{"compound": "La-Ni-Pt compound LaNiPt4", "space_group": "P-6m2", "method": "PBE", "volume of the conventional unit cell (6 atoms) [Å³]": 109.2}
{"compound": "TeS2", "space_group": "C2", "method": "LDA", "volume of the conventional unit cell (Z = 2) [Å³]": 139.4}
{"compound": "copper indium aluminum oxide Cu2InAlO4", "space_group": "C2/m", "method": "SevenNet-l3i5 (machine-learned potential)", "volume of the conventional unit cell [Å³]": 194.9, "number of formula units Z": 2}
{"compound": "Ti-W compound TiW2", "space_group": "Fmmm", "method": "CHGNet 0.3.0 (machine-learned potential)", "volume of the conventional unit cell (Z = 4) [Å³]": 194.6, "volume per atom [Å³]": 16.22}
{"compound": "Cu-Au-Ag compound CuAuAg4", "space_group": "C2/m", "method": "EAM (force field)", "volume of the conventional unit cell (Z = 2) [Å³]": 194.4}
{"compound": "potassium bismuth fluoride KBi4F13", "space_group": "I-4", "method": "r²SCAN", "volume of the conventional unit cell [Å³]": 519.1, "number of formula units Z": 2}
{"compound": "Mg8S3Se5", "space_group": "R3m", "method": "LDA", "volume of the conventional unit cell (hexagonal axes) [Å³]": 1178, "number of formula units Z": 3}
{"compound": "indium aluminum gallium phosphide In3Al2GaP6", "space_group": "C2/m", "method": "HISS", "volume of the conventional unit cell [Å³]": 433.7, "number of formula units Z": 2}
{"compound": "Fe-Ni compound FeNi", "space_group": "R-3m", "method": "PBEsol", "volume of the conventional unit cell (hexagonal axes) [Å³]": 64.62, "number of atoms in the cell": 6, "volume per atom [Å³]": 10.77}
{"compound": "Pt-Cu compound Pt4Cu", "space_group": "I4/mmm", "method": "HSE12", "volume of the conventional unit cell (Z = 2) [Å³]": 144.9, "volume per atom [Å³]": 14.49}
{"compound": "Y2SSeH2", "space_group": "P-3m1", "method": "r²SCAN+rVV10", "volume of the conventional unit cell (6 atoms) [Å³]": 94.66}
{"compound": "TiTaCN", "space_group": "P3m1", "method": "PBE", "volume of the conventional unit cell (4 atoms) [Å³]": 43.33}
{"compound": "lithium indium telluride LiInTe2", "space_group": "P-4m2", "method": "PET-OMat-S (machine-learned potential)", "volume of the conventional unit cell (4 atoms) [Å³]": 135.6}
{"compound": "BaCaP2", "space_group": "R-3m", "method": "r²SCAN", "volume of the conventional unit cell (hexagonal axes) [Å³]": 351.6, "number of atoms in the cell": 12}
{"compound": "NH4VCl3", "space_group": "Cmcm", "method": "r²SCAN+rVV10", "volume of the conventional unit cell [Å³]": 493.2, "number of atoms in the cell": 36}
{"compound": "Sr-Ru-Cu-Zn compound Sr2RuCuZn6", "space_group": "C2/m", "method": "WC", "volume of the conventional unit cell [Å³]": 396.0, "number of atoms in the cell": 20}
{"compound": "Co-Pt compound CoPt8", "space_group": "I4/mmm", "method": "PBEsol", "volume of the conventional unit cell [Å³]": 263.0, "number of formula units Z": 2, "volume per atom [Å³]": 14.61}
{"compound": "NpCs2O2S2", "space_group": "C2/m", "method": "r²SCAN+rVV10", "volume of the conventional unit cell [Å³]": 374.5, "number of formula units Z": 2}
{"compound": "Ta-Co-Al compound TaCo4Al5", "space_group": "P4/mmm", "method": "MACE-MPA-0 (machine-learned potential)", "volume of the conventional unit cell (10 atoms) [Å³]": 125.6, "volume per atom [Å³]": 12.56}
{"compound": "Zr-Ga compound ZrGa7", "space_group": "Fm-3m", "method": "LDA", "volume of the conventional unit cell (32 atoms) [Å³]": 539.2, "volume per atom [Å³]": 16.85}
{"compound": "Ta-Ni-Al-Ga compound Ta2Ni4Al3Ga3", "space_group": "I4/mmm", "method": "r²SCAN+rVV10", "volume of the conventional unit cell [Å³]": 316.0, "number of atoms in the cell": 24}
{"compound": "alpha-SnO", "space_group": "P4/nmm", "method": "rev-vdW-DF2", "volume of the conventional unit cell (Z = 2) [Å³]": 71.67, "volume per atom [Å³]": 17.92}
{"compound": "potassium molybdenum chloride K2MoCl6", "space_group": "I4/mmm", "method": "r²SCAN", "volume of the conventional unit cell (Z = 2) [Å³]": 483.8}
{"compound": "lutetium titanium oxide Lu2Ti6O15", "space_group": "Cmmm", "method": "HSE06", "volume of the conventional unit cell [Å³]": 529.0, "number of atoms in the cell": 46, "volume per atom [Å³]": 11.50}